r2SCAN predicts that Ga2AlB2P5(010) in Cm (7.1-Å-thick slab) has a calculated smallest direct gap of 1.309 eV. r²SCAN0 predicts that NaIn3Sb2Te2 in P-4m2 has a calculated smallest direct gap of 1.645 eV.